NaAg$_4$I$_5$ (C2/m, No. 12) / GFN1-xTB (tight binding) / cell volume: 584.1 Å³ / number of atoms in the cell: 20
Pb$_3$HfTi$_2$O$_9$ (Cmmm, No. 65) / PBE / cell volume V (Z = 2): 394.9 Å³ / volume per atom: 13.16 Å³
ordered Sr$_{1.5}$Ca$_{1.5}$Sn$_5$ (C2, No. 5) / r2SCAN / unit cell volume: 966.6 Å³ / number of atoms in the cell: 32
NiIn$_{18}$Mo$_2$O$_{36}$ (P1, No. 1) / r2SCAN / conventional cell volume: 696.0 Å³ / number of atoms in the cell: 57 / volume per atom: 12.21 Å³
Mn$_3$Fe$_3$Co$_2$Ni$_4$ (P4/mmm, No. 123) / r2SCAN / volume of the conventional unit cell: 143.4 Å³ / number of formula units Z: 1
In2AsBi (I-42d) / PET-MAD-S 1.6+D3(BJ) (machine-learned potential) / unit cell volume (Z = 4): 518.7 Å³
ScAl7N8 (Cm) / HSE06 / cell volume V: 346.6 Å³ / number of formula units Z: 2
Na$_2$BiPO$_6$ (R-3, No. 148) / MACE-MPA-0 (machine-learned potential) / unit cell volume (hexagonal axes): 348.2 Å³ / number of atoms in the cell: 30
Ge3Si5 (P-4m2) / PET-OMAD-S (machine-learned potential) / cell volume V: 167.1 Å³ / number of formula units Z: 1 / volume per atom: 20.89 Å³
YFe2O6 (P-31m) / PBEsol / cell volume: 98.23 Å³ / number of atoms in the cell: 9
HfZr$_5$N$_3$ (Cmmm, No. 65) / r2SCAN / unit cell volume: 576.4 Å³ / number of atoms in the cell: 36
HfVAl6 (P4/mmm) / PET-MAD-S 1.6 (machine-learned potential) / unit cell volume (8 atoms): 125.8 Å³
Co$_2$Ni$_2$Si$_3$Ge (Pm, No. 6) / MACE-MPA-0 (machine-learned potential) / cell volume V: 97.47 Å³ / number of formula units Z: 1 / volume per atom: 12.18 Å³
NaBa$_2$AlP$_3$ (C2/m, No. 12) / r²SCAN+rVV10 / volume of the conventional unit cell (Z = 8): 1481 Å³
RuWO$_5$ (Amm2, No. 38) / PBEsol / unit cell volume (Z = 2): 178.6 Å³ / volume per atom: 12.76 Å³
Ca13Y6F43 (R3) / r2SCAN / unit-cell volume (hexagonal axes, 186 atoms): 2368 Å³ / volume per atom: 12.73 Å³
Sr$_3$Ir (Cmcm, No. 63) / rev-vdW-DF2 / conventional cell volume (Z = 4): 562.1 Å³
Ti$_6$TaIr$_5$ (Immm, No. 71) / r2SCAN / conventional cell volume (24 atoms): 362.2 Å³
Zr$_2$Ti$_2$CN$_3$ (R3m, No. 160) / PET-OMAD-S (machine-learned potential) / unit cell volume (hexagonal axes): 257.7 Å³ / number of atoms in the cell: 24
Li2MgZn (Fm-3m) / vdW-DF-cx / cell volume: 262.8 Å³ / number of formula units Z: 4 / volume per atom: 16.43 Å³
eulytite (Bi$_4$Si$_3$O$_{12}$) / PBE0 / volume of the conventional unit cell (76 atoms): 1110 Å³ / volume per atom: 14.60 Å³
Y$_4$BiO$_4$I (Cmmm, No. 65) / r2SCAN / unit cell volume: 395.4 Å³ / number of atoms in the cell: 20
CaTiN$_2$ (I-42d, No. 122) / LDA / volume of the unit cell: 217.2 Å³ / number of formula units Z: 4 / volume per atom: 13.58 Å³
In2Hf3N4 (P-3m1) / r2SCAN / unit cell volume (Z = 1): 121.7 Å³